According to HSE, cubic spinel Zn2GeO4 has a total spin moment per formula unit of 0.00 μB. According to r2SCAN+rVV10, orthorhombic Eu3 In2 P4 [Pnnm] has a magnetic moment of 21.0 μB per formula unit. According to r2SCAN+rVV10, trigonal Ba3 S3 Sb1 Sc1 Te1 [P-3] has a net moment of 0.00 μB/formula unit. According to rVV10, Fe3Si [P63/mmc] has a net magnetic moment per formula unit of 5.19 μB. According to rSCAN, monoclinic Hg1 Mg1 Mn2 Te4 [Pm] (remark: not the ground state) has a net magnetic moment per formula unit of 10.0 μB. At the r²SCAN level, cubic Bi1 Ca1 [Fm-3m] shows a magnetic moment per formula unit of 0.00 μB. According to r2SCAN+rVV10, orthorhombic Ni1 P1 Sc1 [Pnma] has a net magnetic moment of 0.00 μB/formula unit. At the r2SCAN+rVV10 level, tetragonal Hg1 Li3 Se1 [P4/nmm] shows a total magnetic moment of 0.00 μB/formula unit. According to rev-vdW-DF2, tetragonal Cl1 In1 O2 Pb1 [I4mm] has a net magnetic moment per formula unit of 0.00 μB. At the GGA-PBEsol level, tetragonal Co4 In1 Pd5 [P4/mmm] (remark: another spin order may be lower) shows a magnetic moment per formula unit of 8.90 μB. At the r²SCAN level, Ba2PtAu2 [C2/m] shows a total magnetic moment of 0.00 μB per formula unit. According to r2SCAN+rVV10, monoclinic Cr1 O4 W1 [C2/m] has a total magnetic moment of 0.00 μB/formula unit. According to r2SCAN+rVV10, α-RbN3 has a magnetic moment per formula unit of 0.00 μB. According to r²SCAN, BaTe2 [I4/mcm] has a magnetic moment per formula unit of 0.00 μB. According to r2SCAN+U+rVV10, PbCdMn2Br8 [P2/m] has a net moment per formula unit of 0.00 μB. According to r2SCAN+rVV10, monoclinic Ag1 Ba1 Cl6 Mg1 [C2] has a net moment of 0.00 μB per formula unit. At the LDA level, L12 Fe3Pt [Pm-3m] shows a net moment of 7.56 μB per formula unit. According to GGA-PBEsol, cubic In1 Li2 Nd1 [Fm-3m] (remark: not the ground state) has a total spin moment of 3.43 μB/formula unit. According to r²SCAN, monoclinic Cl1 K1 O4 [C2/c] has a magnetic moment of 0.00 μB per formula unit. At the r2SCAN+rVV10 level, tetragonal Bi1 La4 [I4/m] shows a total magnetic moment per formula unit of 0.00 μB. At the GGA-PBE level, orthorhombic Co1 Fe2 Pt1 [Cmmm] (remark: another spin order may be lower) shows a net moment of 7.43 μB per formula unit. According to optB88-vdW, μ-Nb6Co7 [R-3m] (remark: other calculations of this phase find no net moment) has a total magnetic moment of 1.36 μB per formula unit. According to r²SCAN, tetragonal Fe4 Mo1 [I4/mmm] (remark: doubtful) has a net moment per formula unit of 9.31 μB. At the GGA-PBEsol level, tetragonal As1 Nd1 Sc1 [I4/mmm] (remark: another spin order may be lower) shows a net magnetic moment per formula unit of 4.75 μB.